Simulation summary

We ran HSE06 hybrid DFT on CdIn$_2$N$_4$Si (No. 121) and found that its unit cell volume (16 atoms) is 216.1 Å³.